Computed values

Compound; Symmetry; Case; Theory; Remark; Result
1L-PtSe2 supported on Ti (11-20); -; -; r²SCAN+rVV10; the sheet didn't stay whole; "ideal work of separation (unrelaxed) 6.99 J/m^2; interfacial spacing 0.982 Å; WF of the contact 3.28 eV; vacuum level shift on adding the 2D layer 1.95 eV"
full-Heusler Ru2VGa; -; -; r²SCAN; -; "electron-phonon interaction constant λel-ph 0.10; share of the total EPC constant due to the three lowest-frequency phonon branches 27 %; critical temperature for superconductivity 0.00 K; superconducting critical temperature Tc (anisotropic calculation) 0.00 K; Sommerfeld constant γ including the electron-phonon factor (1 + λ) 1.4 mJ/(K² mol of formula units); electronic density of states N(EF) for both spin directions 0.13 per eV per atom"
Nb3CSe3; P21/m; -; r²SCAN; -; volume 18 Å^3/atom
Ta3CrB8; P6/mmm; -; r²SCAN; -; "lightness (L*) 83; redness (a*) 0.00; CIELAB b* (+ yellow, − blue) 7; metric chroma C*ab 7"
ZnSi5; Cmmm; -; vdW-DF3-opt1; -; density of states within about 0.2 eV of the Fermi energy 0.404 states/eV per atom
ScHfGe4; Amm2; compare: mixture; GGA-PBEsol; -; "V_PBEsol 17.54 Å^3/atom; PBEsol formation energy -0.626 eV atom⁻¹"
Ba2InPuO6; I4/m; -; r²SCAN+U; -; "avg. Bader vol. (Ba) 23.2 Å3; avg. Bader vol. (In) 11.3 Å3; avg. Bader vol. (Pu) 14.1 Å3; avg. Bader vol. (O) 14.0 Å3"
Ba3Ir4Ga4; I-43m; -; r²SCAN; -; "elastic stiffness constant C11 144 GPa; elastic stiffness constant C12 72.7 GPa; elastic stiffness constant C44 34.1 GPa"
VMoNi4; C2/m; -; r²SCAN; -; bulk modulus B0 246 GPa
Ti3NiGa2; P4/mmm; -; r²SCAN; -; "abs. cross section per particle volume (small sphere in water, 400–700 nm) 13 μm²/μm³; abs. cross section per particle volume (small sphere in water, 700–1350 nm) 5.7 μm²/μm³"
KI (100) (Fm-3m) covered by RbBr (100) (Fm-3m); -; -; r²SCAN+rVV10; -; "W_sep 0.326 J/m^2; shortest interfacial contact distance 3.36 Å; interface dipole potential -0.653 eV"
Cu2PdSnSe4; I-42m; -; r²SCAN; elastically unstable; "elastic stiffness constant C11 61.6 GPa; elastic stiffness constant C12 73.5 GPa; elastic stiffness constant C13 59.8 GPa; elastic stiffness constant C33 87.5 GPa; elastic stiffness constant C44 9.6 GPa; elastic stiffness constant C66 25.7 GPa"